Formula & Space group & System & Theory & Remark & Result \\
\hline
WC-type tungsten mononitride & - & +2.25% [0001]/[1-100] shear strain & optB86b-vdW & - & density of states within about 0.2 eV of the Fermi level 0.517 states/eV per atom; mean Fermi velocity 6.983 10⁵ m/s; energy relative to the unstrained cell 1.994 meV/atom; shear stress 2.860 GPa \\
Ca$_2$Ge$_3$O$_8$ & C2/m & germanium self-interstitial (Ge$_{i}$) & r2SCAN with HSE06 band edges & further charges may be stable & transition level above valence band (+4/+2) 2.89 eV; transition level below conduction band (+4/+2) 2.17 eV; transition level above valence band (+2/+1) 3.48 eV; transition level below conduction band (+2/+1) 1.58 eV \\